Cs3Co2Al4F21 (space group No. 63) | r²SCAN+rVV10 | unit cell volume 1673 Å³ | number of formula units Z 4